DFT results

* Sr4Bi2O [I4/mmm]: r2SCAN0 formation energy -1.78 eV/atom
* La4Sc [R-3m]: PET-MAD-S 1.6 (machine-learned potential) formation energy 0.07 eV/atom
* Na2SrMg(PO4)2 [C2/c]: r²SCAN formation energy -2.81 eV/atom
* BaRhIn3 [Pnma]: r²SCAN formation energy -0.54 eV/atom
* YHfSn [P4/nmm]: r²SCAN formation energy -0.63 eV/atom
* PbZnSe2 [I-42d]: PET-OMAD-S (machine-learned potential) formation energy -0.45 eV/atom
* Fe4O5 [Cmcm]: revPBE formation energy -0.99 eV/atom
* Zr12CdTlC6Te4 [Amm2]: r²SCAN formation energy -0.91 eV/atom
* BaCu2TiO3Se [P1]: r2SCAN+D3(BJ)-ATM formation energy -1.94 eV/atom
* Mg2NiAl3 [P63/mmc]: PBEsol formation energy -0.24 eV/atom
* ScMg2Ni [Cmcm]: r²SCAN formation energy -0.17 eV/atom
* HfSc3Co2 [Fmm2]: HSE06 formation energy -0.05 eV/atom
* Hf2Mn3Ni [P63/mmc]: r²SCAN formation energy -0.25 eV/atom
* ScCoCuGa [F-43m]: r²SCAN formation energy -0.35 eV/atom
* Y3Te2Se2 [C2/m]: r2SCAN+rVV10 formation energy -1.93 eV/atom
* CsRbLi2GeO4 [P-1]: PBEsol formation energy -1.90 eV/atom
* Ge2O3 [R-3]: r2SCAN+rVV10 formation energy -1.61 eV/atom
* La4Zr3O12 [P-1]: r²SCAN formation energy -3.72 eV/atom
* BaMg2Sb2 [P-3m1]: r2SCAN+U formation energy -0.97 eV/atom
* Sc2In2YN5 [C2/m]: LDA (remark: doubtful: it includes the strain energy of another functional's geometry) formation energy -1.36 eV/atom
* LuMg2La [Fm-3m]: HSE06 (remark: doubtful: it includes the strain energy of another functional's geometry) formation energy -0.14 eV/atom
* TaZrWSi6 [Fmm2]: HSE06 (remark: doubtful: it includes the strain energy of another functional's geometry) formation energy -0.37 eV/atom
* Ta2AuAl3 [P63/mmc]: r²SCAN formation energy -0.43 eV/atom
* InAl3BAs5 [R3m]: r²SCAN formation energy -0.30 eV/atom
* Ge2PtS2Te2 [C2/m]: r²SCAN (remark: doubtful: it includes the strain energy of another functional's geometry) formation energy -0.30 eV/atom
* MgBe4N3 [P-3m1], no spin: r²SCAN formation energy -1.01 eV/atom
* AgSi [P21/m]: r2SCAN-L (remark: doubtful: it includes the strain energy of another functional's geometry) formation energy 0.35 eV/atom
* PtVO4 [P-421m]: r2SCAN+U formation energy -1.63 eV/atom
* GdMnCo4 [F-43m]: HSE06 (remark: not the ground state) formation energy -0.09 eV/atom
* NaCd2InS4 [Cm]: HSE06 formation energy -0.85 eV/atom
* Ni4CuAl5 [P4/mmm]: MACE-MPA-0 (machine-learned potential) formation energy -0.57 eV/atom
* NbSe2IBr [P-1]: r2SCAN+rVV10 formation energy -0.79 eV/atom